r2SCAN run on orthorhombic ZrGe₂ (Fddd), isolated Ga impurity finished: ΔH_sol(Ga on Ge site) = 0.17 eV, heat of solution of gallium on the germanium sublattice at the solubility limit = 0.82 eV, relaxation volume of Ga on the Ge site = 1.2 Å^3